[r²SCAN] Sr2PbHf2O7 (I4/mmm): magnetic moment per atom = 0.00 μB per atom
[GGA-PBEsol] ordered Hf0.5Zr0.5CrCN (P3m1, no. 156), 2 + 2 superlattice: magnetic moment per atom = 0.42 μB per atom
[r²SCAN] Tl2BiInS4 (R-3m, no. 166): magnetic moment per atom = 0.00 μB per atom
[r²SCAN+U] Ba2Fe2O5 (P4/mmm): magnetic moment per atom = 0.00 μB per atom
[GGA-PBE] Ra3Pd2PtCd3 (P-62m): magnetic moment per atom = 0.00 μB per atom
[r²SCAN] LiMn2Ge (Cmcm, no. 63): magnetic moment per atom = 0.00 μB per atom
[GGA-PBE] Cs6RbPdTe2 (C2): magnetic moment per atom = 0.00 μB per atom
[r²SCAN] LaPa3As (I4/mmm, no. 139): magnetic moment per atom = 0.00 μB per atom
[HSE] NaSrBiF6 (P3, no. 143): magnetic moment per atom = 0.00 μB per atom
[r²SCAN+U] Ac2NiMnO6 (I4/m, no. 87): magnetic moment per atom = 0.50 μB per atom
[r²SCAN+rVV10] NaBiMo2O8 (I-4): magnetic moment per atom = 0.00 μB per atom
[r²SCAN] PdAu (I4_1/amd, no. 141): magnetic moment per atom = 0.00 μB per atom
[r²SCAN+U] MgCrF6 (R-3, no. 148): magnetic moment per atom = 0.25 μB per atom
[r²SCAN+rVV10] KSiF5·H2O (Cmme, no. 67): magnetic moment per atom = 0.00 μB per atom
[r²SCAN] CaMg2GaN3 (R3m): magnetic moment per atom = 0.00 μB per atom
[r²SCAN] Pd2ZrTl (Fm-3m): magnetic moment per atom = 0.00 μB per atom
[GGA-PBE] Li3Fe2O8 (C2): magnetic moment per atom = 0.23 μB per atom
[r²SCAN+rVV10] chalcopyrite AgGaSe2: magnetic moment per atom = 0.00 μB per atom
[r²SCAN+rVV10] Na2SO4 (P-3m1, no. 164): magnetic moment per atom = 0.00 μB per atom
[r²SCAN+rVV10] Cs2RbYbCl5 (P4/mmm, no. 123): magnetic moment per atom = 0.00 μB per atom
[HSE06+D3] YIn2AsSe3 (P3m1, no. 156): magnetic moment per atom = 0.00 μB per atom
[r²SCAN] NaLuPd6B2 (Fm-3m, no. 225): magnetic moment per atom = 0.00 μB per atom
[r²SCAN+rVV10] K2CaH4 (I4/mmm, no. 139): magnetic moment per atom = 0.00 μB per atom
[r²SCAN] YNb4TcRu4 (P4/mmm) (remark: the magnetic order is undecided): magnetic moment per atom = 0.08 μB per atom
[r²SCAN] SrGa2AsH2 (P1, no. 1): magnetic moment per atom = 0.00 μB per atom
[r²SCAN] TmPdGe2 (Immm, no. 71) (remark: 4f moments left out): magnetic moment per atom = 0.00 μB per atom
[r²SCAN+U+rVV10] Tl4MnBr6 (Im-3m, no. 229): magnetic moment per atom = 0.00 μB per atom
[r²SCAN+U] FePaO4 (I4_1/amd, no. 141): magnetic moment per atom = 0.00 μB per atom
[HSE] MgCuAs (Pnma, no. 62): magnetic moment per atom = 0.00 μB per atom
[r²SCAN+rVV10] NaLuSe2 (R-3m, no. 166): magnetic moment per atom = 0.00 μB per atom
[r²SCAN] cubic perovskite CsMgCl3: magnetic moment per atom = 0.00 μB per atom
[r²SCAN+rVV10] KAuSe2 (P4/mbm): magnetic moment per atom = 0.00 μB per atom